DFT results

1. Sr2Pd3PtSb4 (P-4m2), 121Sb Mössbauer spectrum: DFT (r2SCAN) mean isomer shift against InSb 0.29 mm/s
2. Pb₃O₄ (Pbam), p-type transport: HSE06 with spin–orbit coupling Seebeck coefficient at 600 K (doping 1e+18 per cm³) 504 μV/K, Seebeck coefficient at 600 K (doping 1e+19 per cm³) 308 μV/K, Seebeck coefficient at 600 K (doping 1e+20 per cm³) 134 μV/K, Seebeck coefficient at 600 K (doping 1e+21 per cm³) 59 μV/K
3. LaCoF₇ (P2₁/c): r²SCAN+U mean Bader charge (La) 2.44 e, mean Bader charge (Co) 2.05 e, mean Bader charge (F) -0.64 e
4. PdGa₂ (Fm3̄m): DFT (r2SCAN) elastic constant (C11) 128 GPa, elastic constant (C12) 103 GPa, elastic constant (C44) 25.6 GPa
5. Mn₃FeSi₄ (R3): PBEsol+DMFT largest lasting moment of a d shell in the paramagnet 0.708 μB, largest instantaneous moment of a d shell 1.991 μB
6. C8Br8O2Te2 (P-1): rVV10 (remark: doubtful) mean electron mass 3.23 m_e
7. Y₄Au₃In (P4/mmm): DFT (r2SCAN) absorption of a small sphere in water (400 to 700 nm) 22 μm²/μm³, absorption of a small sphere in water (700 to 1350 nm) 8.9 μm²/μm³
8. TbMo6Se8 (R-3): DFT (r2SCAN) states at the Fermi level per eV per atom of its element (Tb 5d) 0.21, states at the Fermi level per eV per atom of its element (Mo 4d) 0.83, states at the Fermi level per eV per atom of its element (Se 4p) 0.27
9. LuCuO3 (Pnma), (100) surface, 9.1 Å film: DFT (PBEsol) surface energy 1.12 J/m2
10. Sb4Se3Te3 (Cm), sheet, 2 layers: r²SCAN+D3(BJ) cleavage energy 0.33 J/m2
11. YbPtIn (P6̄2m): DFT (r2SCAN) density 12.37 g/cm³, energy above competing phases -59 meV/atom, cohesive energy 4.41 eV/atom, states at Fermi level 0.90 per eV per atom
12. CrRhAl₅ (P4/mmm): DFT (r2SCAN) (remark: metallic, and in good metals electrons carry most of the heat) bulk over shear modulus 1.85, longitudinal sound speed 6.58 km/s, transverse sound speed 3.69 km/s, mean sound speed 4.11 km/s, Debye temperature 488 K, minimum lattice thermal conductivity 1.2 W/(m K)